Calculated properties

| Crystal | Space group | Method | B0 [GPa] |
|---|---|---|---|
| ordered Ba0.75Ca0.25Ag | P4/mmm | r2SCAN meta-GGA | 28 |
| ScTiCoRu | F-43m | r2SCAN meta-GGA | 158 |
| Zr3NbIn2 | Cmmm | r2SCAN meta-GGA | 110 |
| Ba4ZnAl3 | Pmm2 | r2SCAN meta-GGA | 24 |